Q: What does phonons at Γ and the response to a field (r2SCAN) give for LaOSe in I4<sub>1</sub>/acd, tetragonal (temperature: 900, bands: hse06, carriers: electrons, doping: 19)?
A: The total (electronic + ionic) dielectric constant passed to AMSET is 17.3 and the effective polar optical phonon energy is 38 meV.